Calculated properties

We ran r²SCAN on 413 MAX phase AlN3Ti4(10-12) surface and found that its workfunction is 3.34 eV.